DFT results

1. BaNb$_2$V$_2$O$_{11}$ (barium niobium vanadium oxide) in R$\bar{3}$m: r2SCAN meta-GGA 2p-projected electron count per O site in the occupied bands 4.8, DOS-weighted average of E − E$_{VBM}$ over occupied O 2p states -2.17 eV
2. Y$_2$Sb (yttrium antimonide) in P4/nmm: vdW-DF-cx density of states within about 0.2 eV of the Fermi energy 0.779 states/eV per atom, isotropic shear modulus μ (Hill approximation) 38.28 GPa, isotropic Young's modulus in the Voigt–Reuss–Hill (VRH) scheme 96.40 GPa, elastic stiffness coefficient c$_{11}$ 104.7 GPa, elastic stiffness coefficient c$_{12}$ 48.36 GPa, elastic stiffness coefficient c$_{13}$ 36.67 GPa
3. Ba2FePaS5 in Cmc21: r2SCAN+rVV10 average volume of barium atoms by Bader partitioning 25.7 Å³, average volume of iron atoms by Bader partitioning 13.0 Å³, average volume of protactinium atoms by Bader partitioning 19.3 Å³, average volume of sulfur atoms by Bader partitioning 29.1 Å³
4. 1T-niobium diselenide in P$\bar{3}$m1, -1.2% uniaxial deformation along [1$\bar{1}$00]: r2SCAN+rVV10+SOC density of states within about 0.2 eV of the Fermi energy 0.571 states/eV per atom, average band velocity magnitude at E$_F$ 4.714 10⁵ m/s
5. HfMoCu in P4/nmm: DFT (PBEsol) frequency of the lowest Γ-point optical mode (negative values denote imaginary frequencies) 74.42 1/cm
6. Y$_3$Os$_4$Si$_{12}$ (yttrium osmium silicide) in Cmce: r2SCAN meta-GGA rigidity modulus 108 GPa, E-modulus 267 GPa, lateral contraction ratio ν 0.24, crystal density 7.40 g cm⁻³, hydrostatic bulk modulus 169 GPa, universal anisotropy index (5G_V/G$_R$ + K$_V$/K$_R$ − 6) 0.06
7. C$_{18}$H$_6$S$_3$ in P2$_1$: r2SCAN+rVV10 shifted to the HSE06 gap n$_∞$ 2.19, ε$_∞$ 4.78, 589 nm refractive index 2.35, birefringence in the long-wavelength limit 0.649, birefringence (λ = 589 nm) 0.814, reciprocal dispersive power 8.2
8. amorphous bismuth zirconium oxide (Bi$_{0.5}$Zr$_{0.5}$O$_{1.75}$): r2SCAN+rVV10 (remark: a learned potential made the glass; the cells have voids; this method failed its lab check; its conductivities tend to be low) κ$_{AF}$ at room temperature 0.662 W/m-K, heat diffusivity at room temperature 0.302 mm²/s